compound & symmetry & system & method & result \\
\hline
ZnHgSSe & P3m1, no. 156 & (10-10) in-plane biaxial strain of -4.5%, no out-of-plane cell relaxation & GW (G0W0 from r²SCAN) & calculated E_gap 1.42 eV \\
Hf2AgGa3 & Cm, no. 8 & - & r²SCAN & ρλ figure of merit along the worst transport axis 27.3 ×10⁻¹⁶ Ω m² \\
SmIr2Si2 & P4/nmm, no. 129 & - & r²SCAN & plasma frequency ωp 4.09 eV; √⟨v_F²⟩ 4.83 ×10⁵ m/s; ρ0 × λ 15.5 ×10⁻¹⁶ Ω m²; ωp,min 2.34 eV; maximum Drude plasma frequency 4.73 eV; product of bulk resistivity and mean free path (ρ0λ) along the optimal axis 12.2 ×10⁻¹⁶ Ω m² \\
Rb2UCl6 & P2_1/c, no. 14 & - & r²SCAN+U & enthalpy of formation -2.23 eV per atom \\